1T-CrTe2 in P-3m1, No. 164 by revPBE -> enthalpy of formation -0.23 eV per atom
Mg1 N1 Ni1 Rh2 in P4/mmm, No. 123 by DFT (r2SCAN) -> enthalpy of formation -0.21 eV per atom
Ge1 S7 Sb2 in P1, No. 1 by r2SCAN+rVV10 -> enthalpy of formation -0.24 eV per atom
Zr3S4Se2 in P31m by rev-vdW-DF2 -> enthalpy of formation -1.63 eV per atom
Mn1 Ni6 W1 in P4/mmm, No. 123 by DFT (r2SCAN) -> enthalpy of formation -0.11 eV per atom
Mo5 Ta2 Ti2 in Fmm2, No. 42 by SCAN+rVV10 (remark: doubtful: it includes the strain energy of another functional's geometry) -> enthalpy of formation -0.12 eV per atom
Cd1 Ga2 Hf1 in P4/mmm, No. 123 by DFT (r2SCAN) -> enthalpy of formation -0.28 eV per atom
Ti4CN3 in P2/m by hybrid DFT (HSE06) -> enthalpy of formation -1.49 eV per atom
B1 Ga1 P2 Si4 in I-4, No. 82 by WC (remark: doubtful: it includes the strain energy of another functional's geometry) -> enthalpy of formation -0.04 eV per atom
Hf5Zr5Ga6 in Amm2 by DFT (r2SCAN) -> enthalpy of formation -0.56 eV per atom
Se7 Sr3 V2 in I4/mmm, No. 139 by GAM -> enthalpy of formation -0.77 eV per atom
Ba2 Cu6 Ga1 Pt1 in R-3m, No. 166 by DFT (r2SCAN) -> enthalpy of formation -0.20 eV per atom